Computed values

GaSbO4 [P21212]
functional: r2SCAN
unit cell volume (Z = 2): 127.1 Å³

monoclinic Bi₂Ba₆K₃SbO₃ [C2/m]
functional: HSE06
unit cell volume: 934.8 Å³
number of formula units Z: 2

tetragonal BaLi₄Te₃ [P4/mmm]
functional: r²SCAN+rVV10
unit cell volume: 208.9 Å³
number of formula units Z: 1
volume per atom: 26.11 Å³

cubic W₇Ge [Pm3̄]
functional: r²SCAN+SOC
unit cell volume: 126.6 Å³
number of atoms in the cell: 8

orthorhombic AuSr₂ [Pnnm]
functional: PBEsol
unit cell volume (Z = 2): 238.6 Å³

hexagonal HfSSe [P6₃mc]
functional: rVV10
unit cell volume (Z = 2): 147.0 Å³
volume per atom: 24.50 Å³

orthorhombic MoTaC₂ [Imm2]
functional: PBEsol
unit cell volume (8 atoms): 85.98 Å³
volume per atom: 10.75 Å³

monoclinic Cd₃ZnMg₂Se₃Te₃ [Cm]
functional: PET-MAD-S 1.6 (machine-learned potential)
unit cell volume (Z = 2): 721.4 Å³

orthorhombic Hf₃SeS [Cmcm]
functional: B3PW91
unit cell volume (Z = 4): 439.1 Å³

La4RuPd [C2/c]
functional: r2SCAN
unit cell volume: 759.6 Å³
number of formula units Z: 4

tetragonal AlZn₂AuTe₄ [I4̄2m]
functional: rVV10
unit cell volume (16 atoms): 490.9 Å³

GaBAs2 [P-4m2]
functional: PET-OMat-S (machine-learned potential)
unit cell volume: 74.05 Å³
number of formula units Z: 1

tetragonal Nb₄Ti [I4/m]
functional: r2SCAN
unit cell volume: 178.4 Å³
number of atoms in the cell: 10
volume per atom: 17.84 Å³

rhombohedral InGeTe₂ [R3̄m]
functional: LDA
unit cell volume (hexagonal axes): 324.4 Å³
number of atoms in the cell: 12

monoclinic Nb₇MoN₈ [P2/m]
functional: LDA
unit cell volume (Z = 1): 165.4 Å³

orthorhombic Mg₂SiO₄ (magnesium orthosilicate) [Fddd]
functional: PET-MAD-S 1.6 (machine-learned potential)
unit cell volume (Z = 8): 582.1 Å³

hexagonal SnRbSb [P6₃mc]
functional: r²SCAN+rVV10
unit cell volume (Z = 2): 229.0 Å³

hexagonal Mn₂Hf [P6₃/mmc]
functional: r2SCAN
unit cell volume: 190.1 Å³
number of atoms in the cell: 12

rhombohedral Cu₃Rh₂ [R3̄m]
functional: r2SCAN
unit cell volume (hexagonal axes): 188.5 Å³
number of formula units Z: 3

orthorhombic Zn₃O₂Se [Imm2]
functional: PBE
unit cell volume (12 atoms): 183.8 Å³
volume per atom: 15.32 Å³

4H-silver
functional: mBEEF
unit cell volume (4 atoms): 69.96 Å³

hexagonal Lu₂AsTe [P6₃/mmc]
functional: HSE06
unit cell volume: 201.9 Å³
number of atoms in the cell: 8
volume per atom: 25.24 Å³

rhombohedral InScO₃ [R3̄]
functional: r²SCANh
unit cell volume (hexagonal axes, 30 atoms): 363.6 Å³

NaLaTa2O7 [Cmc21]
functional: r2SCAN
unit cell volume (44 atoms): 566.7 Å³

NbSi2 [Fm-3m]
functional: PBE+rVV10L
unit cell volume: 220.4 Å³
number of formula units Z: 4
volume per atom: 18.37 Å³

rhombohedral V₅Li₃O₈ [R3̄m]
functional: HSE06
unit cell volume (hexagonal axes): 440.2 Å³
number of formula units Z: 3

tetragonal HfYSb [P4/nmm]
functional: r²SCAN+SOC
unit cell volume (6 atoms): 150.0 Å³

monoclinic Sn₂O₃ (tin sesquioxide) [C2/m]
functional: r²SCAN+D3(BJ)
unit cell volume (Z = 4): 315.7 Å³

tetragonal TaCu₂LiSe₄ [P4̄2m]
functional: r2SCAN
unit cell volume (8 atoms): 200.1 Å³
volume per atom: 25.01 Å³

tetragonal BiCe₃O₄ [P4/mmm]
functional: r2SCAN
unit cell volume (Z = 1): 150.9 Å³

zinc-blende gallium arsenide
functional: optB88-vdW
unit cell volume: 193.5 Å³
number of formula units Z: 4

monoclinic GaSbS₂ [P2/c]
functional: r2SCAN
unit cell volume: 174.6 Å³
number of atoms in the cell: 8